According to DFT-PBEsol, AgInSnTe3Se (space group P1) has a cell volume (Z = 1) of 221.9 Å³ and a volume per atom of 31.71 Å³.

According to DFT (LDA), WSe2 (space group Pnma) has a volume of the unit cell (Z = 4) of 242.7 Å³ and a volume per atom of 20.23 Å³.

At the SevenNet-0 (machine-learned potential) level, rhombohedral SrClBr (space group #166) shows a unit cell volume (hexagonal axes, 18 atoms) of 577.4 Å³.

At the DFT-r2SCAN level, tetragonal Hg2Ag3Sc (space group #123) shows a volume of the conventional unit cell (Z = 1) of 116.0 Å³ and a volume per atom of 19.33 Å³.

According to DFT-r2SCAN, RbRuO3 (space group Pm-3m) has a unit-cell volume (5 atoms) of 60.90 Å³ and a volume per atom of 12.18 Å³.

According to DFT-PBEsol, rhombohedral Cd4MgS2Se3 (space group #160) has a unit-cell volume (hexagonal axes) of 788.7 Å³ and a number of atoms in the cell of 30.

According to DFT-r2SCAN, monoclinic In16CrTi47 (space group #8) has a cell volume V (Z = 2) of 2340 Å³ and a volume per atom of 18.28 Å³.

According to vdW-DF2, tetragonal Sn2Sr (space group #141) has a unit cell volume (Z = 4) of 442.1 Å³.

According to DFT-r2SCAN, Cu4P2O9 (space group Pnma) has a conventional cell volume of 681.2 Å³ and a number of formula units Z of 4.

At the DFT-HSE06 level, SrB7C2N4H3 (space group P1) shows a volume of the unit cell of 184.4 Å³ and a number of atoms in the cell of 17.

At the DFT-PBE level, orthorhombic TiZrSr2O6 (space group #25) shows a volume of the unit cell of 136.3 Å³ and a number of atoms in the cell of 10.

According to DFT-r2SCAN, monoclinic Na3SiS3 (space group #14) has a cell volume V (28 atoms) of 605.9 Å³ and a volume per atom of 21.64 Å³.

At the DFT-r2SCAN level, orthorhombic Ir4Nb3Ta (space group #51) shows a cell volume (16 atoms) of 253.9 Å³.

At the DFT-PBEsol level, tetragonal CuLaF4 (space group #123) shows a cell volume of 85.04 Å³ and a number of formula units Z of 1.

According to DFT-r2SCAN, Na2Cu2USe4 (space group C2/m) has a cell volume V (Z = 2) of 405.9 Å³ and a volume per atom of 22.55 Å³.

At the DFT-PBEsol level, cubic PdInF3 (space group #221) shows a volume of the unit cell (5 atoms) of 76.69 Å³.